Computed values

Calculations on BaTiNiAs2 (I-4m2) with optB86b-vdW yield a volume of the conventional unit cell of 214.0 Å³ and a number of atoms in the cell of 10.
With DFT (PBE), we obtain for Mg2YNbO6 (Cc, #9) a volume of the conventional unit cell of 533.6 Å³ and a number of formula units Z of 4.
Calculations on Rb2FeSe2 (Ibam) with PET-OMat-S (machine-learned potential) yield a volume of the conventional unit cell (Z = 4) of 660.1 Å³ and a volume per atom of 33.01 Å³.
With BEEF-vdW, we obtain for B1 strontia a volume of the conventional unit cell (Z = 4) of 142.4 Å³ and a volume per atom of 17.80 Å³.
With r2SCAN meta-GGA, we obtain for PaN (Fm-3m) a volume of the conventional unit cell of 121.0 Å³ and a number of formula units Z of 4.
Calculations on geikielite (magnesium metatitanate) (R-3, #148) with PET-OMat-S (machine-learned potential) yield a volume of the conventional unit cell (hexagonal axes) of 316.5 Å³, a number of formula units Z of 6 and a volume per atom of 10.55 Å³.
Calculations on K2CaCl4 (I4/mmm, #139) with TPSS yield a volume of the conventional unit cell (14 atoms) of 465.2 Å³.
Calculations on SrAlGe (P63/mmc, #194) with DFT (PBEsol) yield a volume of the conventional unit cell (12 atoms) of 295.2 Å³ and a volume per atom of 24.60 Å³.
Calculations on Sr3MgNi4O8 (Pmmm, #47) with PBE+U yield a volume of the conventional unit cell (Z = 1) of 208.8 Å³.
With r²SCAN+U, we obtain for NiSnSi2O6 (C2/c) a volume of the conventional unit cell of 465.2 Å³, a number of atoms in the cell of 40 and a volume per atom of 11.63 Å³.
Calculations on Ti2NbCo6Ni3 (R3m, #160) with PET-OMat-S (machine-learned potential) yield a volume of the conventional unit cell (hexagonal axes, Z = 3) of 424.9 Å³.
With r²SCAN+rVV10, we obtain for SrNb2Se4 (Pbcm, #57) a volume of the conventional unit cell (Z = 4) of 666.7 Å³ and a volume per atom of 23.81 Å³.